First-principles data

1. Ag2NiCr2Se6 (C2/m): DFT (r2SCAN) elastic constant (C44) 8.8 GPa, elastic constant (C55) 6.1 GPa, elastic constant (C66) 35.5 GPa, elastic constant (C15) -5.9 GPa, elastic constant (C25) -3.8 GPa, elastic constant (C35) -9.5 GPa
2. β-Mg2P2O7 (C2/m): DFT (r2SCAN) elastic constant (C46) 0.5 GPa
3. FeCo3Ga4 (P4/mmm): DFT (r2SCAN) elastic constant (C11) 272 GPa, elastic constant (C12) 105 GPa, elastic constant (C13) 121 GPa, elastic constant (C33) 208 GPa, elastic constant (C44) 95.9 GPa, elastic constant (C66) 111 GPa
4. Zr6RuAl2 (P-62m, hexagonal): DFT (r2SCAN) elastic constant (C11) 183 GPa, elastic constant (C12) 82.1 GPa, elastic constant (C13) 73.0 GPa, elastic constant (C33) 175 GPa, elastic constant (C44) 54.3 GPa